Simulation summary

With HSE06+SOC, we obtain for tetradymite Bi2Te2S a S (undoped, 300 K) of -184 uV/K.
Calculations on PdSe6Br2 (P-1, No. 2) with r2SCAN+SOC (remark: The undoped crystal's own electrons and holes change the coefficient by 10 μV/K or more up to 10¹⁹ per cm³ at 900 K, and the second set's often at heavier doping and lower temperature too. Those values hang on the gap, and on giving electrons and holes the same relaxation time. r2SCAN usually makes a gap too narrow. HSE06 gives these bands a gap of 1.60 eV) yield an intrinsic Seebeck coefficient along the direction of highest electrical conductivity at 600 K of -637 uV/K, an intrinsic Seebeck coefficient along the direction of highest electrical conductivity at 900 K of -444 uV/K, a Seebeck coefficient α without doping (second most conductive axis, T = 600 K) of 241 uV/K, a Seebeck coefficient α without doping (second most conductive axis, T = 900 K) of 32 uV/K, an intrinsic Seebeck coefficient along the least conductive principal axis at 600 K of 565 uV/K and an intrinsic Seebeck coefficient along the least conductive principal axis at 900 K of 462 uV/K.
With r2SCAN+SOC, we obtain for ordered Ba1.5Sr0.5Si (Pmc2_1, No. 26) (remark: The undoped crystal's own electrons and holes change the coefficient by 10 μV/K or more up to 10¹⁹ per cm³ at 600 K and up to 10²⁰ at 900 K, and the second set's often at heavier doping and lower temperature too. Those values, of which some even have their sign reversed, hang on the gap, and on giving electrons and holes the same relaxation time. r2SCAN usually makes a gap too narrow. HSE06 gives these bands a gap of 0.60 eV) a thermoelectric power of the undoped crystal parallel to the a axis at 300 K of 103 uV/K, a thermoelectric power of the undoped crystal parallel to the a axis at 600 K of 11 uV/K, a thermoelectric power of the undoped crystal parallel to the a axis at 900 K of -20 uV/K and a Seebeck coefficient Sb of the undoped material at 600 K of -145 uV/K.
Calculations on FeGeS (P2_1/c, No. 14) with r2SCAN+SOC (remark: The undoped crystal's own electrons and holes change the coefficient by 10 μV/K or more up to 10¹⁹ per cm³ at 600 K and up to 10²⁰ at 900 K, and the second set's often at heavier doping and lower temperature too. Those values, of which some even have their sign reversed, hang on the gap, and on giving electrons and holes the same relaxation time. r2SCAN usually makes a gap too narrow) yield an intrinsic Seebeck coefficient along the direction of highest electrical conductivity at 300 K of -311 uV/K, an intrinsic Seebeck coefficient along the direction of highest electrical conductivity at 600 K of -226 uV/K, an intrinsic Seebeck coefficient along the direction of highest electrical conductivity at 900 K of -247 uV/K, a Seebeck coefficient α without doping (second most conductive axis, T = 300 K) of -672 uV/K, a Seebeck coefficient α without doping (second most conductive axis, T = 600 K) of -404 uV/K and a Seebeck coefficient α without doping (second most conductive axis, T = 900 K) of -219 uV/K.
Calculations on ordered CdTe0.8Se0.2 (P3m1, No. 156) with r2SCAN+SOC (remark: The undoped crystal's own electrons and holes change the coefficient by 10 μV/K or more up to 10¹⁹ per cm³ at 900 K, and the second set's often at heavier doping and lower temperature too. Those values hang on the gap, and on giving electrons and holes the same relaxation time. r2SCAN usually makes a gap too narrow. HSE06 gives these bands a gap of 0.89 eV) yield a thermoelectric power of the undoped crystal parallel to the a axis at 300 K of -323 uV/K, a thermoelectric power of the undoped crystal parallel to the a axis at 600 K of -255 uV/K and a thermoelectric power of the undoped crystal parallel to the a axis at 900 K of -194 uV/K.
With HSE06+SOC, we obtain for AlIn2AsSe3 (Cm, No. 8) a S (undoped, 900 K) of -520 uV/K.
Calculations on CsS3 (P-1) with r2SCAN+SOC yield an intrinsic Seebeck coefficient along the direction of highest electrical conductivity at 900 K of -599 uV/K and a Seebeck coefficient α without doping (second most conductive axis, T = 900 K) of 371 uV/K.
With r2SCAN+SOC, we obtain for AgCu(BF4)2 (P-3m1) (remark: The undoped crystal's own electrons and holes change the coefficient by 10 μV/K or more up to 10¹⁹ per cm³ at 600 K and up to 10²⁰ at 900 K, and the second set's often at heavier doping and lower temperature too. Those values, of which some even have their sign reversed, hang on the gap, and on giving electrons and holes the same relaxation time. r2SCAN usually makes a gap too narrow. HSE06 gives these bands a gap of 3.28 eV; The holes are so heavy that they may hop rather than move in bands, which the calculation assumes) a thermoelectric power of the undoped crystal parallel to the a axis at 900 K of -599 uV/K and an intrinsic Scc(900 K) of -598 uV/K.
Calculations on Sr2ZnN2 (I4/mmm) with r2SCAN+SOC (remark: The undoped crystal's own electrons and holes change the coefficient by 10 μV/K or more up to 10¹⁸ per cm³ at 900 K, and the second set's often at heavier doping and lower temperature too. Those values hang on the gap, and on giving electrons and holes the same relaxation time. r2SCAN usually makes a gap too narrow. HSE06 gives these bands a gap of 1.64 eV) yield a S (undoped, 600 K) of -372 uV/K and a S (undoped, 900 K) of -196 uV/K.
With r2SCAN+SOC, we obtain for SrSi2 (P4332) (remark: The undoped crystal's own electrons and holes change the coefficient by 10 μV/K or more up to 10²⁰ per cm³ at 300 K, up to 10²⁰ at 600 K and up to 10²⁰ at 900 K, and the second set's often at heavier doping and lower temperature too. Those values hang on the overlap, and on giving electrons and holes the same relaxation time. r2SCAN can close a real gap. HSE06 gives these bands a gap of 0.05 eV) a S (undoped, 300 K) of 44 uV/K, a S (undoped, 600 K) of 62 uV/K and a S (undoped, 900 K) of 62 uV/K.
Calculations on Y2Ti2O5Se2 (I4/mmm) with r2SCAN+SOC (remark: The undoped crystal's own electrons and holes change the coefficient by 10 μV/K or more up to 10¹⁹ per cm³ at 600 K and up to 10²⁰ at 900 K, and the second set's often at heavier doping and lower temperature too. Those values, of which some even have their sign reversed, hang on the gap, and on giving electrons and holes the same relaxation time. r2SCAN usually makes a gap too narrow. HSE06 gives these bands a gap of 1.13 eV) yield a thermoelectric power of the undoped crystal parallel to the a axis at 300 K of 90 uV/K, a thermoelectric power of the undoped crystal parallel to the a axis at 600 K of -41 uV/K, a thermoelectric power of the undoped crystal parallel to the a axis at 900 K of -82 uV/K, an intrinsic Scc(300 K) of 1334 uV/K, an intrinsic Scc(600 K) of 742 uV/K and an intrinsic Scc(900 K) of 527 uV/K.
Calculations on the sodium neodymium selenide NaNdSe2 (R-3m, No. 166) with r2SCAN+SOC yield a thermoelectric power of the undoped crystal parallel to the a axis at 900 K of -571 uV/K and an intrinsic Scc(900 K) of -328 uV/K.
Calculations on InSb3S6 (P2_1/m, No. 11) with r2SCAN+SOC (remark: The undoped crystal's own electrons and holes change the coefficient by 10 μV/K or more up to 10¹⁸ per cm³ at 900 K, and the second set's often at heavier doping and lower temperature too. Those values hang on the gap, and on giving electrons and holes the same relaxation time. r2SCAN usually makes a gap too narrow. HSE06 gives these bands a gap of 1.73 eV) yield a S (undoped, 900 K) of -324 uV/K.
With r2SCAN+SOC, we obtain for ordered Ba0.5Ca0.5AgP (P-3m1, No. 164) (remark: The undoped crystal's own electrons and holes change the coefficient by 10 μV/K or more up to 10¹⁹ per cm³ at 600 K and up to 10¹⁹ at 900 K, and the second set's often at heavier doping and lower temperature too. Those values hang on the gap, and on giving electrons and holes the same relaxation time. r2SCAN usually makes a gap too narrow. HSE06 gives these bands a gap of 0.55 eV) a thermoelectric power of the undoped crystal parallel to the a axis at 300 K of 284 uV/K, a thermoelectric power of the undoped crystal parallel to the a axis at 600 K of 154 uV/K, a thermoelectric power of the undoped crystal parallel to the a axis at 900 K of 109 uV/K, an intrinsic Scc(300 K) of -107 uV/K, an intrinsic Scc(600 K) of -52 uV/K and an intrinsic Scc(900 K) of -50 uV/K.
With r2SCAN+SOC, we obtain for Na2MgPb (P63/mmc) (remark: The undoped crystal's own electrons and holes change the coefficient by 10 μV/K or more up to 10²⁰ per cm³ at 300 K, up to 10²⁰ at 600 K and up to 10²⁰ at 900 K, and the second set's often at heavier doping and lower temperature too. Those values, of which some even have their sign reversed, hang on the overlap, and on giving electrons and holes the same relaxation time. r2SCAN can close a real gap. HSE06 gives these bands no gap) a S (undoped, 300 K) of 1 uV/K, a S (undoped, 600 K) of -6 uV/K and a S (undoped, 900 K) of -25 uV/K.
Calculations on anti-Ruddlesden–Popper Bi2Ca4O with HSE06+SOC yield a thermoelectric power of the undoped crystal parallel to the a axis at 600 K of -66 uV/K, a thermoelectric power of the undoped crystal parallel to the a axis at 900 K of -24 uV/K, an intrinsic Scc(600 K) of 435 uV/K and an intrinsic Scc(900 K) of 312 uV/K.